Calculated properties

| Compound | Symmetry | Theory | Vibrational Helmholtz free energy at 50 K [meV/atom] | Vibrational Helmholtz free energy at 100 K [meV/atom] | Vibrational Helmholtz free energy at 200 K [meV/atom] | Vibrational Helmholtz free energy at 298 K [meV/atom] | Vibrational Helmholtz free energy at 600 K [meV/atom] | Vibrational Helmholtz free energy at 1000 K [meV/atom] |
|---|---|---|---|---|---|---|---|---|
| Co3Ga2Sm | #191 | r2SCAN | 29 | 26 | 6 | -24 | -160 | -399 |